Calculated properties

According to DFT-PBEsol, AlCo2SiGe (space group Cm) has a conventional cell volume (Z = 2) of 125.9 Å³.